crystal & space group & method & absorptance averaged over the solar spectrum in the opaque limit [%] & T_vis of a 10 nm film [%] & spectral width of the hyperbolic regime [eV] & ⟨ε2^inter⟩ (800–2500 nm) \\
\hline
As2La6P3Sb & C2/m & r2SCAN+rVV10 & 65 & 48 & 0.00 & 9.8 \\
S3SeSn3 & P21/m & r2SCAN+rVV10 & 66 & 42 & 0.00 & 2.3 \\
Au2Ca3P4Zn2 & P-3m1 & r²SCAN & 65 & 34 & 0.00 & 4.7 \\
Ca5N2Sn3Sr2 & Cmmm & r²SCAN & 62 & 35 & 0.00 & 7.1 \\